Calculations on Ca3AsP (#161) with DFT-r2SCAN yield a conventional cell volume (hexagonal axes) of 898.5 Å³ and a number of atoms in the cell of 30. Calculations on NaRhP (#129) with DFT-r2SCAN yield a unit cell volume (6 atoms) of 105.1 Å³. With TPSS, we obtain for TaMo3 (#223) a volume of the conventional unit cell of 132.0 Å³, a number of formula units Z of 2 and a volume per atom of 16.49 Å³. With vdW-DF-C09, we obtain for Mo2SSe2Te (#156) a unit cell volume (6 atoms) of 124.5 Å³ and a volume per atom of 20.75 Å³. Calculations on Al3As2Sb (#44) with DFT-PBEsol yield a volume of the unit cell of 298.8 Å³ and a number of formula units Z of 2. With r2SCAN+U, we obtain for Cs2LiFeF6 (#123) a unit cell volume (Z = 1) of 163.9 Å³ and a volume per atom of 16.39 Å³. With DFT-r2SCAN, we obtain for Sc3MgCo (P21/m) a volume of the unit cell (Z = 2) of 215.8 Å³. Calculations on Ti4Ag4Cu4Al3Ga (#215) with DFT-PBEsol yield a volume of the conventional unit cell (16 atoms) of 235.2 Å³.